Formula; Space group; Theory; Result
triclinic BiMnO(AsO4); P-1; r²SCAN+U; largest magnetic moment from the spin density integrated over an atomic sphere 4.22 Bohr magnetons
monoclinic Sc7Mg5; Cm; DFT (r2SCAN); largest magnetic moment from the spin density integrated over an atomic sphere 0.50 Bohr magnetons
rhombohedral NpHO; R-3m; DFT (r2SCAN); largest magnetic moment from the spin density integrated over an atomic sphere 3.22 Bohr magnetons
Mg2FeRh5B2; P4/mbm; DFT (r2SCAN); "largest magnetic moment from the spin density integrated over an atomic sphere 3.40 Bohr magnetons; energy of the most stable non-altermagnetic spin configuration with respect to the most stable altermagnetic one -30 meV per magnetic atom"